Computed values

Task: estimate the HSE06 result for stannite CuZn$_2$InSe$_4$.
Answer: valence band complexity factor N$_v$*K* from HSE06 0.9, HSE06 hole effective mass along the lightest direction 0.65 m_e, m$_h$* in the heaviest direction (HSE06) 0.87 m_e, min[E$_{VB1}$(k) − E$_{VB2}$(k)] for the top two valence bands near the VBM (HSE06) 0.05 eV, assured HSE06 complexity factor for holes 0.9 and assured m*$_{DOS}$,h (HSE06) 0.66 m_e

Task: estimate the HSE06 result for ZrNF (P21/m).
Answer: valence band complexity factor N$_v$*K* from HSE06 2.1, HSE06 hole effective mass along the lightest direction 0.35 m_e, m$_h$* in the heaviest direction (HSE06) 5.63 m_e, min[E$_{VB1}$(k) − E$_{VB2}$(k)] for the top two valence bands near the VBM (HSE06) 1.23 eV, assured HSE06 complexity factor for holes 2.1 and assured m*$_{DOS}$,h (HSE06) 1.23 m_e